Calculated properties

| Formula | Space group | Case | Functional | Remark | Result | expt. |
|---|---|---|---|---|---|---|
| CaAl₂As₂O₇ | R32 | - | HSE | - | calculated direct band gap 5.66 eV; calculated SOC-corrected band gap 5.54 eV | - |
| NdErSe₃ | Cmcm | - | HSE | 4f levels left out | calculated direct band gap 1.56 eV | - |
| TlH2PO3Se | Cm | - | HSE | - | calculated direct band gap 3.90 eV; calculated SOC-corrected band gap 3.63 eV; calculated Eg^dir (with SOC) 3.63 eV | - |
| NiMn(OH)₂Cl₂ | P3m1 | - | HSE | - | calculated direct band gap 3.68 eV | - |
| SrMgSi₂F₁₂ | P3̄ | - | HSE | - | calculated direct band gap 10.21 eV | - |
| CsTbP₄O₁₂ | P2₁ | - | HSE | 4f levels left out | calculated direct band gap 7.28 eV | - |
| ordered CdGeAs₁.₅P₀.₅ | C2 | - | HSE | - | calculated direct band gap 0.82 eV; calculated SOC-corrected band gap 0.79 eV | - |
| Sr8CaP6 | R-3 | - | HSE | - | calculated direct band gap 1.70 eV; calculated SOC-corrected band gap 1.23 eV | - |
| NaBa₄CuO₄(CO₃)₂ | I4̄2m | - | HSE | - | calculated direct band gap 3.54 eV; calculated SOC-corrected band gap 2.86 eV; ρ 5.18 g/cm^3; decomposition energy (negative if stable) -30 meV atom⁻¹ | - |
| ScMoO₄Cl | P4/nmm | - | HSE | - | calculated direct band gap 4.49 eV; calculated SOC-corrected band gap 4.35 eV | - |
| KTlSiF₆ | P312 | - | HSE | - | calculated direct band gap 6.74 eV; calculated SOC-corrected band gap 6.42 eV; calculated Eg^dir (with SOC) 6.42 eV | - |
| skutterudite CoAs₃ | - | using the r²SCAN-relaxed structure | HSE | - | calculated direct band gap 0.65 eV | band gap = 0.25 eV (thermal gap, approximate) |
| Cs3SnTe3 | C2/c | - | r2SCAN+rVV10 | - | calculated direct band gap 1.48 eV; calculated SOC-corrected band gap 1.41 eV | - |
| BaSr₂PdO₅ | Immm | - | HSE | - | calculated direct band gap 1.51 eV; calculated SOC-corrected band gap 1.20 eV; calculated Eg^dir (with SOC) 1.53 eV | - |
| Mg₂TaN₃ | C2/c | - | GW (G0W0@r2SCAN) | - | calculated direct band gap 3.74 eV; quasiparticle residue at the top of the valence band 0.77; Z factor at the conduction band edge 0.80; calculated SOC-corrected band gap 2.96 eV; calculated Eg^dir (with SOC) 3.74 eV | - |
| Sr₃WN₄ | Pmn2₁ | - | GW (G0W0@r2SCAN) | - | calculated direct band gap 3.42 eV; quasiparticle residue at the top of the valence band 0.75; Z factor at the conduction band edge 0.81; calculated SOC-corrected band gap 3.28 eV; calculated Eg^dir (with SOC) 3.41 eV | - |
| BaRuV₂O₈ | P3̄ | - | HSE | - | calculated direct band gap 1.92 eV | - |
| LaMg₅Sb₉Se₉S₁₁ | P1 | - | HSE | - | calculated direct band gap 2.25 eV; calculated SOC-corrected band gap 2.00 eV | - |
| S | C2/c | - | HSE | - | calculated direct band gap 2.82 eV | - |
| C₄H₁₈B₂P₂ | P2₁/c | - | HSE | - | calculated direct band gap 6.93 eV; calculated SOC-corrected band gap 6.82 eV | - |
| RuSn | P213 | - | HSE | - | calculated direct band gap 0.54 eV | - |
| C13H8BrClFNO | P-1 | - | HSE | - | calculated direct band gap 3.04 eV; calculated SOC-corrected band gap 2.99 eV | - |
| CaTa₂O₆ | P3̄1m | - | HSE | - | calculated direct band gap 5.87 eV | - |
| Cs₃OAt | P6₃/mmc | - | HSE | - | calculated direct band gap 2.54 eV; calculated SOC-corrected band gap 2.50 eV; calculated Eg^dir (with SOC) 2.50 eV | - |